Computed values

At the LDA level, Ge1 Li1 P1 in P3m1 shows a unit-cell volume (Z = 1) of 54.73 Å³ and a volume per atom of 18.24 Å³.

According to r2SCAN+rVV10, Ba2 Ge1 Sr2 Te2 in I-4 has a unit-cell volume (28 atoms) of 1025 Å³.

At the r2SCAN+rVV10 level, Ag1 Rb2 Te4 V1 in Fddd shows a unit-cell volume of 2284 Å³ and a number of atoms in the cell of 64.

According to r2SCAN, Cu2 Ga1 In1 O4 in P-3m1 has a unit-cell volume (8 atoms) of 98.61 Å³.

According to r2SCAN, SnPb2STe2 in C2/c has a unit-cell volume of 750.5 Å³ and a number of formula units Z of 4.

At the r2SCAN level, Bi6 O12 U1 in R-3 shows a unit-cell volume (hexagonal axes, 57 atoms) of 936.5 Å³.

At the HSE06 level, Ca2 Mo1 O4 in Pbca shows a unit-cell volume (28 atoms) of 366.0 Å³ and a volume per atom of 13.07 Å³.

According to SOGGA, C4 Ta3 Zr1 in Cmmm has a unit-cell volume of 180.3 Å³ and a number of atoms in the cell of 16.